Simulation summary

hybrid DFT (HSE06) run on Ba2MnTaO6 (I4/mmm), (110) surface, ending in Ba2O2 over MnTaO4, from the bulk band edges finished: surface electron affinity = 0.93 eV
DFT (r2SCAN) run on AuCoF6, neutral F vacancy (site 2 of 3) in a sheet, 32-atom cell (remark: doubtful) finished: electron affinity = 7.42 eV
DFT (r2SCAN) run on cubic Mg₃O₄Zn (Pm3̄m), (1 0 0) surface plane, Mg₂O₂ termination above MgZnO₂, from the bulk band edges finished: surface electron affinity = 1.34 eV
optB88-vdW run on Al₂AsP, (110) film, thickness: approx. 8 Å finished: electron affinity = 4.42 eV
DFT (r2SCAN) run on cubic Cu₇LaO₁₂ (Im3̄), (1 0 0) surface plane, half a plane of O termination above 2 O and 4 Cu, from the bulk band edges finished: surface electron affinity = 6.13 eV
hybrid DFT (HSE06) run on SrS2 (I4/mcm), (112) surface, ending in half a plane of Sr2S2 over S, from the bulk band edges finished: surface electron affinity = 1.86 eV
hybrid DFT (HSE06) run on cadmium(II) bromide, sheet finished: electron affinity = 3.71 eV
HSE06+D3(BJ) run on In2Ga4Te3S3 (Cm), sheet, 2 layers (remark: doubtful) finished: surface electron affinity = 4.30 eV
DFT (r2SCAN) run on tetragonal sodium tetrasulfide (I4̄2d), (0 0 1) surface plane, Na termination above 2 S and 2 S, from the bulk band edges finished: surface electron affinity = 2.29 eV
hybrid DFT (HSE06) run on orthorhombic C₃H₉Cl₃MnN₂O₂ (Pca2₁), (1 0 0) surface plane, H termination above H, from the bulk band edges finished: surface electron affinity = 1.11 eV
DFT (r2SCAN) run on rhombohedral NaNbO₆Sr₃ (R3̄c), (112̄0) surface plane, 2 Sr termination above 2 O, from the bulk band edges finished: surface electron affinity = -0.04 eV
DFT (r2SCAN) run on Ge₂O₇Sr₂Zn melilite, (1 0 0) surface plane, O termination above Sr, from the bulk band edges finished: surface electron affinity = 3.53 eV
hybrid DFT (HSE06) run on CaFe2O4-type strontium scandate, (0 0 1) surface plane, O termination above SrO, from the bulk band edges finished: surface electron affinity = 1.21 eV
hybrid DFT (HSE06) run on monoclinic MnO₆Se₂Sr (P2₁/c), (0 1 1) surface plane, O termination above Mn, from the bulk band edges finished: surface electron affinity = 1.50 eV
DFT (LDA) run on hexagonal MoSeTe (P6₃mc), sheet, 2-layer slab (remark: doubtful) finished: surface electron affinity = 4.98 eV
hybrid DFT (HSE06) run on orthorhombic BiPSr₃ (Pnma), (0 0 1) surface plane, 2 Sr termination above Sr, from the bulk band edges finished: surface electron affinity = 1.97 eV